Calculated properties

AsIn₅P₄ (space group R3m, rhombohedral) by AM05 => volume of the unit cell (hexagonal axes) 782.2 Å³, number of formula units Z 3